Q: What does r2SCAN give for trigonal SrAs₂O₆ (space group #162)?
A: The total spin moment is 0.00 μB per formula unit.

Q: What does HSEsol give for Zn3TeSe2 (space group Cc)?
A: The magnetic moment is 0.00 μB per formula unit.

Task: estimate the rev-vdW-DF2 result for hexagonal FeTaS₂Te₂ (space group #187) (remark: another spin order may be lower).
Answer: total spin moment 1.44 μB/formula unit

Task: estimate the HSEsol result for BaMgS2 (space group I-42d).
Answer: total spin moment per formula unit 0.00 μB